melt-quenched amorphous In0.18As0.22Se0.6 by r2SCAN+rVV10 (remark: a learned potential made the glass; this method failed its lab check; its conductivities tend to be low) -> Allen-Feldman thermal conductivity (100 K) 0.151 W/(m K), Allen-Feldman thermal conductivity (150 K) 0.162 W/(m K), Allen-Feldman thermal conductivity (200 K) 0.166 W/(m K), Allen-Feldman thermal conductivity (250 K) 0.168 W/(m K), Allen-Feldman thermal conductivity (400 K) 0.171 W/(m K), Allen-Feldman thermal conductivity (500 K) 0.171 W/(m K)